First-principles data

- Zr2TiN in Immm, (100) surface: the study of a molecule's splitting in DFT (r²SCAN, on a path from the gas that only a learned potential relaxed) (remark: on (100)) DFT-r2SCAN reaction barrier for H2O dissociation starting from the free molecule and clean surface 0.00 eV
- Hf2TiAu2C2 in No. 166, (0001) surface plane: DFT (r2SCAN) (remark: on (0001), next to Au) DFT-r2SCAN reaction barrier for H2O dissociation starting from the free molecule and clean surface 1.29 eV, r2SCAN activation energy for dissociation of adsorbed H2O 1.56 eV, r2SCAN saddle-point energy for H2O dissociation 1.29 eV